Simulation summary

r2SCAN+rVV10 run on OsO4 (C2/c) finished: theoretical least direct gap with spin-orbit coupling = 3.68 eV
r2SCAN+rVV10 run on Bi4Au3La3 (I-43d, No. 220) finished: theoretical least direct gap with spin-orbit coupling = 0.45 eV
r2SCAN+rVV10 run on AuKRbAs (Ama2, No. 40) finished: theoretical least direct gap with spin-orbit coupling = 1.16 eV
r2SCAN+rVV10 run on Sr3SbBr3 (Pm-3m, No. 221) finished: theoretical least direct gap with spin-orbit coupling = 1.67 eV
r2SCAN+rVV10 run on ScTl2Cl5 (Cmcm, No. 63) finished: theoretical least direct gap with spin-orbit coupling = 3.32 eV
r2SCAN+rVV10 run on Hg2CuCsCl8 (P-1, No. 2) finished: theoretical least direct gap with spin-orbit coupling = 0.87 eV
r²SCAN run on Cs3PaF8 (I4/mmm) finished: theoretical least direct gap with spin-orbit coupling = 4.85 eV
r2SCAN+rVV10 run on BaBiS2F (P4/nmm) finished: theoretical least direct gap with spin-orbit coupling = 0.58 eV
r²SCAN run on TlSrAlF6 (Imma) finished: theoretical least direct gap with spin-orbit coupling = 5.55 eV
r2SCAN+rVV10 run on NaTl2CuTe2 (Ibam) finished: theoretical least direct gap with spin-orbit coupling = 0.96 eV
r²SCAN run on NaWO2(PO4) (P21/c) finished: theoretical least direct gap with spin-orbit coupling = 3.92 eV
r²SCAN run on Na2Pb2MgO6 (C2/m) finished: theoretical least direct gap with spin-orbit coupling = 2.02 eV